Calculated properties

We ran DFT-r2SCAN on Ca6 Ga2 Sb1 (Immm, #71) and found that its net spin moment with SOC is 1.13 μB per formula unit.

We ran DFT-r2SCAN on Ag1 Sn3 Ti5 (P63/mcm, #193) and found that its net spin moment with SOC is 2.22 μB per formula unit.

We ran r2SCAN+rVV10 on Cs1 Ge1 S3 Yb1 (Cmcm, #63) and found that its net spin moment with SOC is 0.11 μB per formula unit.

We ran DFT-r2SCAN on Li1 Pa5 Se8 (I-4, #82) and found that its net spin moment with SOC is 8.83 μB per formula unit.